Calculations on valence-band holes in CaO$_{6}$Sr$_{5}$ (C2/m) with HSE06 + spin-orbit coupling yield a thermoelectric power (TEP) at room temperature with doping of 1e+18 per cubic centimetre of 672 μV/K, a thermoelectric power (TEP) at room temperature with doping of 1e+19 per cubic centimetre of 475 μV/K, a thermoelectric power (TEP) at room temperature with doping of 1e+20 per cubic centimetre of 288 μV/K and a thermoelectric power (TEP) at room temperature with doping of 1e+21 per cubic centimetre of 150 μV/K.
Calculations on valence-band holes in Al$_{3}$Mo (C2/m) with r2SCAN + spin-orbit coupling (remark: The undoped crystal's own electrons and holes change the coefficient by 10 μV/K or more up to 10²⁰ per cm³ at 300 K, up to 10²¹ at 600 K and up to 10²¹ at 900 K, and the second set's often at heavier doping and lower temperature too. Those values, of which some even have their sign reversed, hang on the overlap, and on giving electrons and holes the same relaxation time. HSE06 gives these bands a gap of 0.09 eV) yield a thermoelectric power (TEP) at room temperature with doping of 1e+18 per cubic centimetre of -16 μV/K, a thermoelectric power (TEP) at room temperature with doping of 1e+19 per cubic centimetre of -2 μV/K, a thermoelectric power (TEP) at room temperature with doping of 1e+20 per cubic centimetre of 80 μV/K and a thermoelectric power (TEP) at room temperature with doping of 1e+21 per cubic centimetre of 42 μV/K.
With HSE06 + spin-orbit coupling, we obtain for negative charge carriers (e⁻) in Mg$_{2}$Nb$_{2}$O$_{7}$ (P$\bar{1}$) a thermoelectric power (TEP) at room temperature with doping of 1e+18 per cubic centimetre of -693 μV/K, a thermoelectric power (TEP) at room temperature with doping of 1e+19 per cubic centimetre of -495 μV/K, a thermoelectric power (TEP) at room temperature with doping of 1e+20 per cubic centimetre of -299 μV/K and a thermoelectric power (TEP) at room temperature with doping of 1e+21 per cubic centimetre of -120 μV/K.
With r2SCAN + spin-orbit coupling, we obtain for negative charge carriers (e⁻) in SSeSn$_{2}$ (Pmn2$_{1}$) (remark: The undoped crystal's own electrons and holes change the coefficient by 10 μV/K or more up to 10¹⁸ per cm³ at 900 K, and the second set's often at heavier doping and lower temperature too. Those values hang on the gap, and on giving electrons and holes the same relaxation time. r2SCAN usually makes a gap too narrow. HSE06 gives these bands a gap of 1.01 eV) a thermoelectric power (TEP) at room temperature with doping of 1e+18 per cubic centimetre of -383 μV/K, a thermoelectric power (TEP) at room temperature with doping of 1e+19 per cubic centimetre of -194 μV/K, a thermoelectric power (TEP) at room temperature with doping of 1e+20 per cubic centimetre of -74 μV/K and a thermoelectric power (TEP) at room temperature with doping of 1e+21 per cubic centimetre of -39 μV/K.
With r2SCAN + spin-orbit coupling, we obtain for valence-band holes in hexagonal gallium(III) sulfide a thermoelectric power (TEP) at room temperature with doping of 1e+18 per cubic centimetre of 619 μV/K, a thermoelectric power (TEP) at room temperature with doping of 1e+19 per cubic centimetre of 422 μV/K, a thermoelectric power (TEP) at room temperature with doping of 1e+20 per cubic centimetre of 232 μV/K and a thermoelectric power (TEP) at room temperature with doping of 1e+21 per cubic centimetre of 76 μV/K.
Calculations on valence-band holes in strontium chlorate (Sr(ClO$_{3}$)$_{2}$) (Fdd2) with r2SCAN + spin-orbit coupling (remark: The holes are so heavy that they may hop rather than move in bands, which the calculation assumes) yield a thermoelectric power (TEP) at room temperature with doping of 1e+18 per cubic centimetre of 782 μV/K, a thermoelectric power (TEP) at room temperature with doping of 1e+19 per cubic centimetre of 584 μV/K, a thermoelectric power (TEP) at room temperature with doping of 1e+20 per cubic centimetre of 386 μV/K and a thermoelectric power (TEP) at room temperature with doping of 1e+21 per cubic centimetre of 194 μV/K.
With HSE06 + spin-orbit coupling, we obtain for valence-band holes in GeSe$_{3}$TeZr (Cmc2$_{1}$) a thermoelectric power (TEP) at room temperature with doping of 1e+18 per cubic centimetre of 408 μV/K, a thermoelectric power (TEP) at room temperature with doping of 1e+19 per cubic centimetre of 217 μV/K and a thermoelectric power (TEP) at room temperature with doping of 1e+20 per cubic centimetre of 72 μV/K.
Calculations on valence-band holes in Bi$_{14}$Mo$_{5}$O$_{36}$ (C2) with HSE06 (remark: The holes are so heavy that they may hop rather than move in bands, which the calculation assumes) yield a thermoelectric power (TEP) at room temperature with doping of 1e+18 per cubic centimetre of 753 μV/K, a thermoelectric power (TEP) at room temperature with doping of 1e+19 per cubic centimetre of 555 μV/K, a thermoelectric power (TEP) at room temperature with doping of 1e+20 per cubic centimetre of 356 μV/K and a thermoelectric power (TEP) at room temperature with doping of 1e+21 per cubic centimetre of 156 μV/K.
Calculations on holes in Hf7ZrO16 (P-1) with r2SCAN + spin-orbit coupling yield a thermoelectric power (TEP) at room temperature with doping of 1e+18 per cubic centimetre of 678 μV/K, a thermoelectric power (TEP) at room temperature with doping of 1e+19 per cubic centimetre of 480 μV/K, a thermoelectric power (TEP) at room temperature with doping of 1e+20 per cubic centimetre of 285 μV/K and a thermoelectric power (TEP) at room temperature with doping of 1e+21 per cubic centimetre of 98 μV/K.
Calculations on valence-band holes in marcasite-type osmium ditelluride with r2SCAN + spin-orbit coupling (remark: The undoped crystal's own electrons and holes change the coefficient by 10 μV/K or more up to 10¹⁹ per cm³ at 900 K, and the second set's often at heavier doping and lower temperature too. Those values hang on the gap, and on giving electrons and holes the same relaxation time. r2SCAN usually makes a gap too narrow. HSE06 gives these bands a gap of 1.07 eV) yield a thermoelectric power (TEP) at room temperature with doping of 1e+18 per cubic centimetre of 463 μV/K, a thermoelectric power (TEP) at room temperature with doping of 1e+19 per cubic centimetre of 270 μV/K, a thermoelectric power (TEP) at room temperature with doping of 1e+20 per cubic centimetre of 113 μV/K and a thermoelectric power (TEP) at room temperature with doping of 1e+21 per cubic centimetre of 73 μV/K.
Calculations on negative charge carriers (e⁻) in Ag$_{2}$CdSnTe$_{4}$ (I$\bar{4}$2m) with r2SCAN + spin-orbit coupling (remark: The undoped crystal's own electrons and holes change the coefficient by 10 μV/K or more up to 10¹⁸ per cm³ at 300 K, up to 10¹⁹ at 600 K and up to 10¹⁹ at 900 K, and the second set's often at heavier doping and lower temperature too. Those values hang on the gap, and on giving electrons and holes the same relaxation time. r2SCAN usually makes a gap too narrow. HSE06 gives these bands a gap of 0.38 eV) yield a thermoelectric power (TEP) at room temperature with doping of 1e+18 per cubic centimetre of -103 μV/K, a thermoelectric power (TEP) at room temperature with doping of 1e+19 per cubic centimetre of -107 μV/K and a thermoelectric power (TEP) at room temperature with doping of 1e+20 per cubic centimetre of -60 μV/K.
With HSE06 + spin-orbit coupling, we obtain for valence-band holes in In$_{2}$Mg$_{3}$Se$_{6}$ (R3) a thermoelectric power (TEP) at room temperature with doping of 1e+18 per cubic centimetre of 533 μV/K, a thermoelectric power (TEP) at room temperature with doping of 1e+19 per cubic centimetre of 338 μV/K, a thermoelectric power (TEP) at room temperature with doping of 1e+20 per cubic centimetre of 160 μV/K and a thermoelectric power (TEP) at room temperature with doping of 1e+21 per cubic centimetre of 50 μV/K.
With HSE06 + spin-orbit coupling, we obtain for negative charge carriers (e⁻) in Hg$_{4}$SSe$_{2}$Te (I$\bar{4}$2m) a thermoelectric power (TEP) at room temperature with doping of 1e+18 per cubic centimetre of -92 μV/K and a thermoelectric power (TEP) at room temperature with doping of 1e+19 per cubic centimetre of -43 μV/K.
With HSE06 + spin-orbit coupling, we obtain for holes in Hg2CdTeSe2 (Cmc21) a thermoelectric power (TEP) at room temperature with doping of 1e+18 per cubic centimetre of 465 μV/K, a thermoelectric power (TEP) at room temperature with doping of 1e+19 per cubic centimetre of 276 μV/K, a thermoelectric power (TEP) at room temperature with doping of 1e+20 per cubic centimetre of 116 μV/K and a thermoelectric power (TEP) at room temperature with doping of 1e+21 per cubic centimetre of 33 μV/K.
Calculations on negative charge carriers (e⁻) in B1 lead selenide with r2SCAN + spin-orbit coupling (remark: The undoped crystal's own electrons and holes change the coefficient by 10 μV/K or more up to 10¹⁸ per cm³ at 300 K, up to 10¹⁹ at 600 K and up to 10¹⁹ at 900 K, and the second set's often at heavier doping and lower temperature too. Those values hang on the gap, and on giving electrons and holes the same relaxation time. r2SCAN usually makes a gap too narrow. HSE06 gives these bands a gap of 0.14 eV) yield a thermoelectric power (TEP) at room temperature with doping of 1e+18 per cubic centimetre of -166 μV/K, a thermoelectric power (TEP) at room temperature with doping of 1e+19 per cubic centimetre of -108 μV/K and a thermoelectric power (TEP) at room temperature with doping of 1e+20 per cubic centimetre of -51 μV/K.
With HSE06 + spin-orbit coupling, we obtain for negative charge carriers (e⁻) in MoO$_{8}$TiY$_{2}$ (I$\bar{4}$) a thermoelectric power (TEP) at room temperature with doping of 1e+18 per cubic centimetre of -689 μV/K, a thermoelectric power (TEP) at room temperature with doping of 1e+19 per cubic centimetre of -490 μV/K, a thermoelectric power (TEP) at room temperature with doping of 1e+20 per cubic centimetre of -293 μV/K and a thermoelectric power (TEP) at room temperature with doping of 1e+21 per cubic centimetre of -109 μV/K.